Simulation summary

Crystal, Space group, Method, Remark, Result
TiZrC, Imma, r2SCAN, -, volume of the unit cell (Z = 8) 369.8 Å³; volume per atom 15.41 Å³
PtS (platinum(II) sulfide), P42/mmc, GFN1-xTB (tight binding), doubtful: it relaxed to a cell whose proportions differ from the given one's by over 8%, volume of the unit cell 74.55 Å³; number of formula units Z 2
Pb2ZrTaO6, P4/mmm, PBEsol, -, volume of the unit cell 137.4 Å³; number of formula units Z 1; volume per atom 13.74 Å³
Ni7B, R-3, r2SCAN, -, volume of the unit cell (hexagonal axes) 242.2 Å³; number of formula units Z 3
ZrW3S6Se2, Imm2, PBE+D3(BJ), -, volume of the unit cell (24 atoms) 453.4 Å³
GeAs2S2Te2, R3m, vdW-DF3-opt1, -, "volume of the unit cell (hexagonal axes, 21 atoms) 497.4 Å³"
Cu3Cs2S4, Fmmm, r2SCAN, -, volume of the unit cell (36 atoms) 944.3 Å³
Ag7CuGe, Imm2, r2SCAN, -, volume of the unit cell (18 atoms) 300.2 Å³; volume per atom 16.68 Å³
Ti4Ru3Be, Im-3m, PET-OMAD-S (machine-learned potential), -, volume of the unit cell 221.6 Å³; number of atoms in the cell 16
ZnLiPd6Pt4, I4/mmm, MACE-MPA-0 (machine-learned potential), -, volume of the unit cell 358.4 Å³; number of atoms in the cell 24; volume per atom 14.93 Å³
double perovskite strontium magnesium tungstate, I4/m, HSE06, -, volume of the unit cell (20 atoms) 247.0 Å³
Ag2Au2Ti5Zr3, Imm2, r2SCAN, -, volume of the unit cell 448.0 Å³; number of atoms in the cell 24
Sc2AsPS8, P1, r²SCAN+D3(BJ), -, volume of the unit cell (12 atoms) 266.6 Å³
D022 Pd3V, -, PBEsol, not the ground state, volume of the unit cell (Z = 2) 112.0 Å³
Ag2TeI6, C2/m, r2SCAN, -, volume of the unit cell 684.7 Å³; number of atoms in the cell 18
TiCa4N4, P-1, r2SCAN, -, volume of the unit cell (Z = 2) 282.1 Å³; volume per atom 15.67 Å³
Al2CaSiO6, Cc, PBEsol, -, volume of the unit cell (Z = 4) 422.3 Å³
SnNiAu2, R3m, PET-MAD-S 1.6 (machine-learned potential), -, "volume of the unit cell (hexagonal axes, 12 atoms) 222.2 Å³"
Si2CSn, Cm, rev-vdW-DF2, -, volume of the unit cell 427.7 Å³; number of atoms in the cell 24; volume per atom 17.82 Å³
MgCuPtZn3, Amm2, r²SCAN+SOC, -, volume of the unit cell 184.4 Å³; number of atoms in the cell 12; volume per atom 15.37 Å³
Cs2RbTlCl4, I4/mmm, LDA, -, volume of the unit cell (16 atoms) 556.3 Å³
InZr4B2Se, P-6m2, r2SCAN, -, volume of the unit cell 149.8 Å³; number of atoms in the cell 8; volume per atom 18.73 Å³
CuZr4Sc, P4/mmm, r2SCAN, -, volume of the unit cell 128.9 Å³; number of formula units Z 1
Sn3Ge3SeSTe4, Cm, PBE0, -, volume of the unit cell 689.6 Å³; number of atoms in the cell 24
CdAs2O6 (cadmium metaarsenate), P-31m, r2SCAN, -, volume of the unit cell (Z = 1) 99.90 Å³
MgBe2BaB2O6F2, P-3, PBEsol, -, volume of the unit cell 139.8 Å³; number of formula units Z 1; volume per atom 9.989 Å³
Na2TaNbO6, R3, PBEsol, -, volume of the unit cell (hexagonal axes) 356.8 Å³; number of atoms in the cell 30; volume per atom 11.89 Å³
Cu2Zr3, I4/mmm, SevenNet-l3i5 (machine-learned potential), -, volume of the unit cell (10 atoms) 188.9 Å³
In5RuY, P4/mmm, PBEsol, -, volume of the unit cell (7 atoms) 156.1 Å³
TaNbC2, P-3m1, PBEsol, -, volume of the unit cell 103.2 Å³; number of atoms in the cell 8
Pt5Co3, Cmmm, r2SCAN, -, volume of the unit cell (Z = 2) 224.2 Å³
NiCdKF6, Imma, PBE+U, -, volume of the unit cell (Z = 4) 531.7 Å³